First-principles data

crystal  space group  theory  remark  total magnetic moment [μB per formula unit]
MnB  I41/amd  HISS  -  3.43
double perovskite TaAlCa2O6  -  r²SCAN  -  0.00
Li2CuTaO4  P2/c  r²SCAN  -  0.00
PdCu2GeO5  P21, no. 4  r²SCAN  -  0.00
Mn3AlC  Pm-3m  optB88-vdW  other calculations of this phase find no net moment  6.02
YMn3AlB  Amm2  r²SCAN  -  0.00
Ir2Mn3CrTi6  Amm2, no. 38  HSEsol  another spin order may be lower  2.68
YSbSe  P4/nmm, no. 129  r²SCAN  -  0.00
La8PtTa6MoO32  P1  r²SCAN  -  0.00
FeEu2H6  Fm-3m, no. 225  r²SCAN  -  14.00
Zr4ON  P-3m1, no. 164  r²SCAN  -  0.00
GaGd4SbS9  Aea2, no. 41  r²SCAN+D4  in its own antiferromagnetic order  0.00
In4Pt  P4/mmm, no. 123  r²SCAN  -  0.00
Be3CaO4  P-62c, no. 190  r²SCAN  -  0.00
V7Nb3O20  P1, no. 1  r²SCAN  the magnetic order is undecided  10.00
MgLiP  P4/nmm, no. 129  r²SCANh  -  0.00
CsHg2Tl9  I41/amd  r²SCAN  -  0.00
W4NaO8  I4/m, no. 87  r²SCAN  -  0.00
MnAg2BaS4  I222, no. 23  PBEsol  -  3.09
FePSe  P21/c  r²SCAN+rVV10  -  0.00
TiVTe4  P2/m, no. 10  rVV10  -  1.36
Au2Ti3B4  P-3m1, no. 164  r²SCAN  -  0.00
WTaNaB6  Pbam, no. 55  r²SCAN  -  0.00
SnPa2O6  P-1, no. 2  r²SCAN  -  0.00